crystal & symmetry & system & functional & G0W0(HSE06) quasiparticle gap including SOC [eV] & conduction-band-edge exchange splitting ΔE_ex (G₀W₀/HSE06 + SOC) [eV] & onset of unoccupied d states measured from E_C (G0W0+SOC, HSE06 starting point) [eV] \\
\hline
Mn₂TaMoO₆ & R3 & start: HSE06 & spin-polarised G0W0 from HSE06 (with r2SCAN+U's spin-orbit coupling added) & 3.41 & 0.42 & 0.00 \\